{"formula": "NbMn4Fe", "sg": "F-43m", "xc": "DFT-r2SCAN", "Mn quadrupolar coupling magnitude [MHz]": 18.4, "position of the highest-frequency peak in the manganese NQR spectrum [MHz]": 5.26, "electric field gradient (EFG) Vzz at iron nuclei [×10²¹ V/m²]": 2.07, "EFG asymmetry parameter η at the Fe site": 0.00}
{"formula": "Mg₃Ir₂PtIn₃", "sg": "P-62m, no. 189", "xc": "DFT-r2SCAN", "In quadrupolar coupling magnitude [MHz]": 138, "position of the highest-frequency peak in the indium NQR spectrum [MHz]": 22.6}
{"formula": "KInHfTe₃", "sg": "P2₁/m, no. 11", "xc": "r2SCAN+rVV10", "In quadrupolar coupling magnitude [MHz]": 65.9, "position of the highest-frequency peak in the indium NQR spectrum [MHz]": 10.9, "electric field gradient (EFG) Vzz at hafnium nuclei [×10²¹ V/m²]": -3.31, "EFG asymmetry parameter η at the Hf site": 0.70, "Hf quadrupolar coupling magnitude [MHz]": 270, "position of the highest-frequency peak in the hafnium NQR spectrum [MHz]": 54.8}
{"formula": "β-strontium hafnium sulfide", "xc": "DFT-r2SCAN", "Hf quadrupolar coupling magnitude [MHz]": 343, "position of the highest-frequency peak in the hafnium NQR spectrum [MHz]": 72.1}
{"formula": "Au₄InBiSb₂", "sg": "I4/mmm, no. 139", "xc": "DFT-r2SCAN", "Bi quadrupolar coupling magnitude [MHz]": 182, "position of the highest-frequency peak in the bismuth NQR spectrum [MHz]": 30.4}
{"formula": "La₂Ni₄Ga₅", "sg": "Fmmm, no. 69", "xc": "DFT-r2SCAN", "Ni quadrupolar coupling magnitude [MHz]": 8.15, "position of the highest-frequency peak in the nickel NQR spectrum [MHz]": 4.12}
{"formula": "Au₅InGe", "sg": "P4/mmm, no. 123", "xc": "DFT-r2SCAN", "Ge quadrupolar coupling magnitude [MHz]": 32.0, "position of the highest-frequency peak in the germanium NQR spectrum [MHz]": 5.34}
{"formula": "RbInP2Se7", "sg": "C2", "xc": "r2SCAN+rVV10", "In quadrupolar coupling magnitude [MHz]": 46.3, "position of the highest-frequency peak in the indium NQR spectrum [MHz]": 7.63, "electric field gradient (EFG) Vzz at phosphorus nuclei [×10²¹ V/m²]": 2.69, "EFG asymmetry parameter η at the P site": 0.16}
{"formula": "Ca₂Au₃GaGe₄", "sg": "P-4m2, no. 115", "xc": "DFT-r2SCAN", "Ga quadrupolar coupling magnitude [MHz]": 23.0, "position of the highest-frequency peak in the gallium NQR spectrum [MHz]": 11.5}
{"formula": "SrZn2Bi2", "sg": "P-3m1", "xc": "r2SCAN+rVV10", "Zn quadrupolar coupling magnitude [MHz]": 1.32, "position of the highest-frequency peak in the zinc NQR spectrum [MHz]": 0.396, "electric field gradient (EFG) Vzz at bismuth nuclei [×10²¹ V/m²]": -13.5, "EFG asymmetry parameter η at the Bi site": 0.00, "Bi quadrupolar coupling magnitude [MHz]": 138, "position of the highest-frequency peak in the bismuth NQR spectrum [MHz]": 23.0}
{"formula": "ordered LaRh₂In₀.₅Ga₁.₅", "sg": "P-4m2, no. 115", "xc": "DFT-r2SCAN", "In quadrupolar coupling magnitude [MHz]": 62.8, "position of the highest-frequency peak in the indium NQR spectrum [MHz]": 10.5}
{"formula": "Y₃CoIn₃Ge₂", "sg": "P-62m, no. 189", "xc": "DFT-r2SCAN", "Ge quadrupolar coupling magnitude [MHz]": 45.4, "position of the highest-frequency peak in the germanium NQR spectrum [MHz]": 7.56}
{"formula": "Cs2RbGa9", "sg": "I-4m2", "xc": "DFT-r2SCAN", "Rb quadrupolar coupling magnitude [MHz]": 11.6, "position of the highest-frequency peak in the rubidium NQR spectrum [MHz]": 5.78}
{"formula": "Sc₆GaAs₂S₃", "sg": "C2/m, no. 12", "xc": "DFT-r2SCAN", "As quadrupolar coupling magnitude [MHz]": 5.39, "position of the highest-frequency peak in the arsenic NQR spectrum [MHz]": 2.93}
{"formula": "Zr₂NiSb₂", "sg": "P6₃/mmc, no. 194", "xc": "DFT-r2SCAN", "Ni quadrupolar coupling magnitude [MHz]": 15.4, "position of the highest-frequency peak in the nickel NQR spectrum [MHz]": 7.68}
{"formula": "BaSrLa2Ir", "sg": "P4/mmm", "xc": "DFT-r2SCAN", "Sr quadrupolar coupling magnitude [MHz]": 103, "position of the highest-frequency peak in the strontium NQR spectrum [MHz]": 17.2}
{"formula": "Ta₂V₃Ge", "sg": "R-3m, no. 166", "xc": "DFT-r2SCAN", "V quadrupolar coupling magnitude [MHz]": 3.22, "position of the highest-frequency peak in the vanadium NQR spectrum [MHz]": 0.682, "electric field gradient (EFG) Vzz at germanium nuclei [×10²¹ V/m²]": -10.5, "EFG asymmetry parameter η at the Ge site": 0.00, "Ge quadrupolar coupling magnitude [MHz]": 49.9, "position of the highest-frequency peak in the germanium NQR spectrum [MHz]": 8.31}
{"formula": "CaZnAl3", "sg": "I4mm", "xc": "DFT-r2SCAN", "Zn quadrupolar coupling magnitude [MHz]": 8.60, "position of the highest-frequency peak in the zinc NQR spectrum [MHz]": 2.58}
{"formula": "Ti₄MoN₄", "sg": "I4/m, no. 87", "xc": "DFT-r2SCAN", "Mo quadrupolar coupling magnitude [MHz]": 0.909, "position of the highest-frequency peak in the molybdenum NQR spectrum [MHz]": 0.273, "electric field gradient (EFG) Vzz at nitrogen nuclei [×10²¹ V/m²]": 0.29, "EFG asymmetry parameter η at the N site": 0.78, "N quadrupolar coupling magnitude [MHz]": 0.143, "position of the highest-frequency peak in the nitrogen NQR spectrum [MHz]": 0.135}
{"formula": "CsCoAmS₃", "sg": "Cmcm, no. 63", "xc": "r2SCAN+rVV10", "Co quadrupolar coupling magnitude [MHz]": 32.1, "position of the highest-frequency peak in the cobalt NQR spectrum [MHz]": 6.31}
{"formula": "Cs₂NaFeH₆", "sg": "P-3m1, no. 164", "xc": "DFT-r2SCAN", "H quadrupolar coupling magnitude [MHz]": 0.056, "position of the highest-frequency peak in the hydrogen NQR spectrum [MHz]": 0.045}
{"formula": "CsGdSiS₄", "sg": "P2₁2₁2₁, no. 19", "xc": "r2SCAN+rVV10", "Gd quadrupolar coupling magnitude [MHz]": 235, "position of the highest-frequency peak in the gadolinium NQR spectrum [MHz]": 130, "electric field gradient (EFG) Vzz at silicon nuclei [×10²¹ V/m²]": -1.15, "EFG asymmetry parameter η at the Si site": 0.49}
{"formula": "SrScPd₂", "sg": "P4/mmm, no. 123", "xc": "DFT-r2SCAN", "Sc quadrupolar coupling magnitude [MHz]": 10.2, "position of the highest-frequency peak in the scandium NQR spectrum [MHz]": 2.19, "electric field gradient (EFG) Vzz at palladium nuclei [×10²¹ V/m²]": -2.20, "EFG asymmetry parameter η at the Pd site": 0.00, "Pd quadrupolar coupling magnitude [MHz]": 35.0, "position of the highest-frequency peak in the palladium NQR spectrum [MHz]": 10.5}
{"formula": "ordered NaGe₀.₅Si₀.₅S₂", "sg": "Pmn2₁, no. 31", "xc": "DFT-r2SCAN", "Ge quadrupolar coupling magnitude [MHz]": 68.7, "position of the highest-frequency peak in the germanium NQR spectrum [MHz]": 10.7, "electric field gradient (EFG) Vzz at silicon nuclei [×10²¹ V/m²]": 2.03, "EFG asymmetry parameter η at the Si site": 0.71}